PBEsol gives trigonal SrSn2S3 (space group P-3m1) a lowest zone-center optical phonon frequency (negative if imaginary) of 42.17 1/cm.

r²SCAN predicts that tetragonal Ni6IrPt (space group P4/mmm) (remark: metallic, and in good metals electrons carry most of the heat) has a bulk modulus divided by modulus of rigidity of 2.31, a longitudinal speed of sound of 5.28 km s⁻¹, a transverse sound velocity of 2.76 km s⁻¹, an average speed of sound of 3.09 km s⁻¹, a Debye temp. of 405 K and a theoretical minimum κ_L of 1.2 W/(m·K).